DFT results

crystal & symmetry & case & theory & remark & result \\
\hline
BaAu$_6$Bi$_2$ & Immm & - & r²SCAN+rVV10 & - & unscreened Drude plasma energy 4.15 eV; minimum Drude plasma frequency over polarization directions 3.39 eV; lowest bulk plasmon energy 10.51 eV; −Re(ε)/Im(ε) at a wavelength of 633 nm 0.10; solar energy absorption of an opaque layer 41 %; fraction of daylight transmitted by a 10-nm-thick film 21 % \\
ZrZnPN & R-3m & - & r²SCAN & - & m$_e$* 0.79 m_0 \\
CsPrCuTe$_3$ & Cmcm & - & r²SCAN, for the best-conducting or the mean polarisation & - & energy of the first plasmon for the polarisation of highest conductivity or averaged over polarisations 1.44 eV \\
MnAu2Ga & Fm-3m & +2.4% uniaxial strain along [110] & MACE-MPA-0 (machine-learned potential) & - & lowest zone-centre optic mode frequency (negative when imaginary) 69.00 1/cm \\
MgTa$_2$O$_6$ & Pbcn & T = 600 K & r²SCAN & - & a-axis phonon thermal conductivity κ$_{ph}$ 2.8 W m⁻¹ K⁻¹; lattice thermal conductivity κ$_l$ in the b direction 3.0 W m⁻¹ K⁻¹; LTC along the c-axis 4.6 W m⁻¹ K⁻¹ \\
W2SSeTe2 & P3m1 & - & LDA & - & computed band gap 0.36 eV \\
MnCo & Pmma & under biaxial strain of +0.5% in the (001) plane & HSE06 & - & lowest zone-centre optic mode frequency (negative when imaginary) 160.0 1/cm \\
GaB$_3$Sb$_2$As$_2$ & Cm & -2% strain applied along the [010] axis & PBEsol & - & strain energy 3.587 meV/atom; uniaxial stress (+ tensile, − compressive) -2.931 GPa \\
BaSr$_3$Pt & I4mm & - & r²SCAN+rVV10 & - & spectral reflectance R(λ) at 450 nm 44 %; spectral reflectance R(λ) at 550 nm 55 %; spectral reflectance R(λ) at 633 nm 58 %; spectral reflectance R(λ) at 650 nm 59 % \\
RbCo$_3$O$_6$ & C2/m & - & r²SCAN & - & bulk modulus B$_0$ 75 GPa \\
KSn$_2$VBr$_8$ & P-1 & - & r²SCAN+U+rVV10 & - & magnetic moment per atom 0.00 μ_B/atom \\
amorphous Zn$_{0.4}$Si$_{0.36}$B$_{0.24}$O$_{1.48}$ & - & - & r²SCAN & a learned potential made the glass & total dielectric constant (electronic + ionic) 6.333 \\